Computed values

We ran r²SCAN+rVV10 on NpBr₄ (C2/m) and found that its cell volume (20 atoms) is 671.8 Å³.